First-principles data

1. Hf5Mn4Rh in P4/mmm: r²SCAN E above hull 88 meV/atom, atomization energy per atom 5.24 eV atom⁻¹, total DOS at the Fermi energy 0.71 per eV per atom, bare Sommerfeld coefficient 16.8 mJ/(mol K²), density ρ 12.19 g/cm^3, heat of formation with spin-orbit effects included -0.229 eV atom⁻¹